DFT results

r2SCAN+rVV10 predicts that Cs2SrSn2Se4 (C2/m) has a mh* (∥ b) of 0.28 mₑ, a hole effective mass at 11° from the a axis of 1.1 mₑ and an effective mass of holes at 11° to the ab-plane normal of 7.8 mₑ.
r2SCAN+rVV10 gives Sb2Te3 (P-3m1) an effective hole mass parallel to the ab plane of 0.19 mₑ and a c-axis hole effective mass of 0.27 mₑ. As measured, Sb2Te3 (R-3m) has a hole mass of 0.2 m_e (single crystal, in the basal plane, p-type, one type of hole, reflectivity) and a hole mass of 0.59 m_e (single crystal, along c, p-type, one type of hole, reflectivity).
r2SCAN+U+rVV10 gives TlCrGe2Cl8 (P-3) an effective hole mass parallel to the ab plane of 4.1 mₑ and a c-axis hole effective mass of 4.0 mₑ.
r2SCAN+rVV10 predicts that Ca3Pm2UAs6 (C2/m) has a hole effective mass mh* at 13° from the (100) normal of 0.59 mₑ, a mh* (∥ b) of 1.2 mₑ and a m* of holes at 13° from the c-axis of 1.6 mₑ.
r2SCAN+rVV10 predicts that Sr3P2S8 (R-3c) has an effective hole mass parallel to the ab plane of 3.3 mₑ and a c-axis hole effective mass of 5.8 mₑ.
r2SCAN+rVV10 predicts that K2Cu2TiTe4 (C222) has a mh* (∥ b) of 0.41 mₑ, a c-axis hole effective mass of 0.94 mₑ and a hole effective mass along a of 0.97 mₑ.
r²SCAN predicts that Rb2NiCo2S4 (Fmmm) has a hole effective mass along a of 5.9 mₑ and a mh* (∥ b) of 25 mₑ.
r2SCAN+rVV10 predicts that β-NaFeO2-type LiInSe2 has a hole effective mass along a of 0.98 mₑ, a c-axis hole effective mass of 1.5 mₑ and a mh* (∥ b) of 1.7 mₑ.